crystal & space group & system & method & remark & result \\
\hline
Au2CoSnS4 & I-42m & - & PET-OMat-S (machine-learned potential) & - & energy of formation -0.11 eV per atom \\
LuNi2Si2 & I4/mmm & -1% uniaxial strain along [100] & DFT-HSE06 & - & density of states within about 0.2 eV of the Fermi level 0.414 states/eV per atom; energy relative to the unstrained cell 0.887 meV/atom; uniaxial stress, positive in tension -1.891 GPa \\
Co2GeB & P-6m2 & - & DFT-r2SCAN & - & volume 10.4 Å³ per atom \\
CsLiTlBr3 & P21/m & - & r2SCAN+rVV10 & - & electron mass (at 5° from the normal to the bc plane) 0.66 m_e; electron mass (along b) 0.79 m_e; electron mass (at 5° from c) 2.0 m_e \\
KGd(CO3)F2 & Fddd & - & r2SCAN shifted to the HSE06 gap & - & refractive index at long wavelengths 1.59; electronic permittivity 2.52; refractive index at 589 nm 1.60; birefringence at long wavelengths 0.083; birefringence at 589 nm 0.087; Abbe number 84 \\
CrMnPt4Al2 & P4/mmm & - & DFT-PBEsol & not the ground state; doubtful & magnetocrystalline anisotropy (positive for an easy axis) -0.151 meV/atom; magnetocrystalline anisotropy per volume (positive for an easy axis) -1.709 MJ/m³ \\
YMgInSn & Pmmm & - & DFT-r2SCAN & - & electrons per atom (filled shells, Y 4d) 2.5; band centre from the Fermi level (filled shells, Y 4d) -2.23 eV; electrons per atom (filled shells, In 5s) 1.3; band centre from the Fermi level (filled shells, In 5s) -5.67 eV; electrons per atom (filled shells, In 5p) 2.4; band centre from the Fermi level (filled shells, In 5p) -2.81 eV \\
BaZrO3/PbZrO3 on LaInO3(001) & - & - & a dielectric-dependent hybrid + SOC & - & hole barrier from the first layer into the second -1.102 eV; calculated first layer's gap 5.265 eV; calculated second layer's gap 3.536 eV \\
Cu8ZnAl4 & Pmm2 & - & DFT-r2SCAN & - & volume 13.0 Å³ per atom \\
CrSb(PO4)2 & P21/m & (010) surface, terminated by 2 O, with CrSbP2O4 beneath, from the bulk band edges & r2SCAN+U & - & surface ionization energy 7.60 eV \\
MgCd2ZnTe4 & I-4 & N substituting for Te, in the growth that favours it most & r2SCAN+rVV10 with HSE06 band edges & - & formation energy with Fermi level in mid gap 2.16 eV \\
scheelite CaWO4 (001) contacted by tetragonal Hf3Ge (100) & - & - & r2SCAN+rVV10 with HSE06 band edges & this method failed a lab check: a barrier's change between two metals on one substrate & electron barrier 0.40 eV; hole barrier 5.18 eV \\